DFT results

yttrium palladium arsenide (Y3Pd4As4) (Immm) by r2SCAN -> absorption cross section per particle volume (C_abs/V) for a small sphere immersed in water, 400 to 700 nm 12 μm²/μm³, absorption cross section per particle volume (C_abs/V) for a small sphere immersed in water, 700 to 1350 nm 6.6 μm²/μm³
cubic TiN(100)/orthorhombic CaNb2O4(100) by r2SCAN+rVV10 -> minimum atom–atom distance between film and substrate 2.19 Å, interfacial dipole shift -0.499 eV
intermetallic ZrMnPt6 (P4/mmm) by r2SCAN + SOC -> magnetocrystalline anisotropy constant -1.68 MJ/m³, E_MCA -1.3 meV per magnetic atom, spin magnetization μ₀M 0.45 T
CsTlGeO2Se (P-1) by r2SCAN+rVV10 -> electric field gradient (EFG) Vzz at germanium nuclei 11.0 ×10²¹ V/m², EFG asymmetry parameter η at the Ge site 0.70, absolute value of the nuclear quadrupole coupling constant of germanium 52.2 MHz, Ge NQR frequency ν_NQR (highest line) 8.34 MHz, electric field gradient (EFG) Vzz at selenium nuclei 32.4 ×10²¹ V/m², EFG asymmetry parameter η at the Se site 0.21
lithium zinc sulfide (Li2ZnS2) (P3m1) by TASK -> calculated difference between the minimum direct gap and the fundamental gap with the TASK functional 0.00 eV
C5H5I3Zr (P21/m), at 1.5 GPa by HSE06+D3 -> volume per atom 18 A^3/atom
intermetallic Zr3Zn2Al (P4/mmm) by r2SCAN -> product of resistivity and electron mean free path along the least favourable axis 29.4 ×10⁻¹⁶ Ω m²
intermetallic La5Y4Mg (P4/mmm) by r2SCAN -> product of resistivity and electron mean free path along the least favourable axis 196 ×10⁻¹⁶ Ω m²
yttrium nickel cobalt oxide (Y2NiCoO6) (R-3) by HSE06 -> maximum absolute local magnetic moment on Ni (atomic-sphere integration) 1.61 Bohr magnetons, maximum absolute local magnetic moment on Co (atomic-sphere integration) 1.24 Bohr magnetons
Be12Sb4O21 (Cmc21) by a learned potential, on a structure that the potential relaxed and DFT didn't -> MLIP-relaxed volume (no DFT relaxation) 9.07 A^3/atom, formation energy from a machine-learning potential on its own relaxed structure without DFT relaxation -2.586 eV atom⁻¹, ML-potential decomposition energy (negative if stable, structure relaxed by the potential and not by DFT) 0.0 meV atom⁻¹
CuNi2GeO6 (R3) by r2SCAN+U -> bulk elastic modulus 209 GPa
LaIrAsO (P4/nmm) by r2SCAN+rVV10 -> volume per atom 18 A^3/atom